First-principles data

GFN1-xTB (tight binding) predicts that Ga2AlP2As (I4/mmm) has a lowest Γ-point phonon frequency excluding acoustic modes (imaginary reported as negative) of 59.98 cm⁻¹.